Calculated properties

Calculations on a (110)-oriented surface of CuPt2Co2 in Imm2, no. 44 (film thickness 8.5 Å) with SOGGA (remark: doubtful: it includes the strain energy of another functional's geometry) yield a surface energy of 2.0 J/m².
Calculations on Mg2Ir3Sn in P-3m1 with r2SCAN meta-GGA yield a mean Bader charge (Mg) of 1.63 e, a mean Bader charge (Ir) of -1.40 e and a mean Bader charge (Sn) of 0.94 e.
Calculations on Zn2Cu2La3Si4 in Immm, no. 71 with r2SCAN meta-GGA yield an elastic constant (C44) of 67.8 GPa, an elastic constant (C55) of 78.1 GPa and an elastic constant (C66) of 64.9 GPa.
Calculations on Mg2LaSr in P4/mmm, no. 123 with r2SCAN meta-GGA yield a nearest neighbours (La–Mg) of 3.54 Å and a nearest neighbours (Sr–Mg) of 3.54 Å.
Calculations on a random alloy of Bi0.75Sb1.25S3 in Pnma with r2SCAN+rVV10 yield a volume of 25 Å³ per atom.
With r2SCAN meta-GGA, we obtain for a (001)-oriented surface of Y4GaCBi in Cmcm, no. 63 (a half layer of Y termination above Y2GaCBi) an outer atoms move out from slab middle (Y) of -0.33 Å.
With r2SCAN meta-GGA, we obtain for Ga2MgCa3 in P4/mmm, no. 123 a resistivity times mean free path along worst axis of 16.5 ×10⁻¹⁶ Ω m².
Calculations on a (101)-oriented surface of Zn4Cu4Ca in I4/m, no. 87 (film thickness 3.8 Å) with HSE06 hybrid DFT yield a theoretical band gap of 0.0 eV.
Calculations on BaTb2S4 in Pnma with HSE06 hybrid DFT (remark: 4f levels left out) yield a theoretical least direct gap of 2.58 eV.
With r2SCAN meta-GGA, we obtain for K2EuWO4(PO4) in Ibca a magnetic moment of 0.5 μB per atom.
With TM, we obtain for La4O in Pm-3m, no. 221 ((110) plane strained biaxially by -0.8%) a volume of 27 Å³ per atom.
Calculations on InSrGe in P63/mmc, no. 194 with r2SCAN meta-GGA yield a volume of 28 Å³ per atom.